r2SCAN run on BaMgAu2Al2 (P-3m1) finished: color coordinate L* = 76, color coordinate a* = 4, CIE b* = -2, chroma in the CIE L*a*b* colour space = 4